KLaPt4 (P63mc) by r2SCAN+rVV10 => unit cell volume (12 atoms) 234.0 Å³, volume per atom 19.50 Å³
Bi2YbO4I (P4/mmm) by r2SCAN meta-GGA => unit cell volume 147.8 Å³, number of formula units Z 1, volume per atom 18.47 Å³
CoW (Pmma) by PET-OMat-S (machine-learned potential) => unit cell volume (4 atoms) 52.60 Å³, volume per atom 13.15 Å³
MoZrPBr (Pmm2) by DFT-LDA => unit cell volume 74.61 Å³, number of formula units Z 1, volume per atom 18.65 Å³
Sn2LaSb2 (Cmcm) by r2SCAN+rVV10 => unit cell volume (20 atoms) 591.0 Å³
IrRu2ZrB (P4/mmm) by r2SCAN meta-GGA => unit cell volume (Z = 1) 69.45 Å³
Zn2Sn3MgO6 (P3m1) by r2SCAN meta-GGA => unit cell volume (12 atoms) 196.2 Å³
Al3Se2S2 (C2/m) by r2SCAN meta-GGA => unit cell volume (Z = 2) 266.1 Å³, volume per atom 19.01 Å³
GaPd4La (Cmmm) by r2SCAN+rVV10 => unit cell volume 215.6 Å³, number of atoms in the cell 12, volume per atom 17.97 Å³
ScRbP2S6 (Fdd2) by r2SCAN+rVV10 => unit cell volume 2302 Å³, number of formula units Z 8
TlGaOs (I4mm) by DFT (PBEsol) => unit cell volume 104.2 Å³, number of formula units Z 2
Ti3Hf2GaBiPbO16 (P-1) by r2SCAN+rVV10 => unit cell volume (48 atoms) 529.9 Å³